Computed values

Crystal & Space group & Method & Remark & Result \\
\hline
Zr3Zn4Ga2 & #12 & r²SCAN & - & unit cell volume (18 atoms) 306.9 Å³ \\
KLuO2 & P63/mmc & r²SCAN & - & unit cell volume (Z = 2) 122.4 Å³; volume per atom 15.30 Å³ \\
CoPt3Al4 & #146 & PET-OMat-S (machine-learned potential) & - & unit cell volume (hexagonal axes) 341.1 Å³; number of formula units Z 3 \\
rock-salt zinc monosulfide & #225 & PBE+D3(BJ) & - & unit cell volume (8 atoms) 127.7 Å³ \\
CdZnSe2 & #156 & PET-OMat-S+D3(BJ) (machine-learned potential) & - & unit cell volume 102.4 Å³; number of formula units Z 1; volume per atom 25.60 Å³ \\
TaOBr2I & #12 & rev-vdW-DF2 & - & unit cell volume 552.8 Å³; number of atoms in the cell 20 \\
ZnSnO2 & #99 & PBE+D3 & - & unit cell volume (4 atoms) 65.54 Å³; volume per atom 16.38 Å³ \\
Sc2GaN3 & #71 & PET-OMat-S (machine-learned potential) & - & unit cell volume (Z = 2) 132.4 Å³ \\
AuSn2 & I4/mmm & rev-vdW-DF2 & - & unit cell volume 151.2 Å³; number of atoms in the cell 6 \\
MgCr2TiO6 & #146 & r2SCAN+U & - & unit cell volume (hexagonal axes) 299.1 Å³; number of formula units Z 3 \\
Hf4Se7Te & #156 & r2SCAN+D3(BJ) & - & unit cell volume 310.5 Å³; number of formula units Z 1; volume per atom 25.88 Å³ \\
Ti2W2N3 & I4/mmm & PBEsol & - & unit cell volume 147.0 Å³; number of atoms in the cell 14; volume per atom 10.50 Å³ \\
BaCaAg & #63 & MACE-MPA-0 (machine-learned potential) & - & unit cell volume (12 atoms) 452.5 Å³ \\
CsInSeTe & #25 & LDA & - & unit cell volume 162.4 Å³; number of formula units Z 1 \\
Y2Sc2Cu4O4TeSe3 & #107 & PBEsol & - & unit cell volume 501.5 Å³; number of formula units Z 2 \\
Sr12Co10O27 & #1 & r2SCAN+U & - & unit cell volume 651.2 Å³; number of formula units Z 1 \\
cubic perovskite CsCaCl3 & Pm-3m & r2SCAN+rVV10 & - & unit cell volume (Z = 1) 154.5 Å³ \\
hafnium diarsenide & #62 & r²SCAN & - & unit cell volume 224.9 Å³; number of atoms in the cell 12 \\
Ti4SiCN2 & Pmm2 & PET-OMat-S (machine-learned potential) & - & unit cell volume (Z = 1) 105.3 Å³ \\
cesium hexafluorotitanate(IV) & #164 & r²SCAN & - & unit cell volume 166.2 Å³; number of formula units Z 1 \\
rhombohedral K2Sn2O3 & R-3m & PBE & - & unit cell volume (hexagonal axes, Z = 3) 471.6 Å³ \\
Sm3InO & #221 & BEEF-vdW & - & unit cell volume (5 atoms) 129.7 Å³ \\
ordered Ga0.8Al0.2P & #119 & PET-MAD-S 1.6 (machine-learned potential) & - & unit cell volume 405.8 Å³; number of atoms in the cell 20 \\
Rb2ReI2Cl4 & #87 & r2SCAN+rVV10 & - & unit cell volume 572.8 Å³; number of formula units Z 2; volume per atom 31.82 Å³ \\
BaPdIn2Sn & #107 & r²SCAN & - & unit cell volume (Z = 2) 271.5 Å³ \\
Rb3La2BiTe6 & #12 & r2SCAN+rVV10 & - & unit cell volume (24 atoms) 954.7 Å³ \\
Li3NiCoO5 & #2 & r2SCAN+U & - & unit cell volume 158.0 Å³; number of formula units Z 2 \\
ordered Sn0.25Ge0.75S & #146 & HSEsol & - & unit cell volume (hexagonal axes) 549.8 Å³; number of atoms in the cell 24 \\
CrP & P63/mmc & r²SCAN & doubtful: a missing or small moment may come from starting with too little spin, or none & unit cell volume 48.74 Å³; number of atoms in the cell 4 \\
CrFe2Rh & #139 & PBEsol & doubtful & unit cell volume 94.35 Å³; number of atoms in the cell 8 \\
Ba4AgTa3O12 & #166 & r²SCAN & - & unit cell volume (hexagonal axes, Z = 3) 882.0 Å³ \\
FeCoPt2Ni3 & #10 & MACE-MPA-0 (machine-learned potential) & - & unit cell volume 180.0 Å³; number of atoms in the cell 14; volume per atom 12.86 Å³ \\